orthorhombic MgGeZn$_3$O$_5$ (Imm2) by LDA -> unit-cell volume 242.5 Å³, number of atoms in the cell 20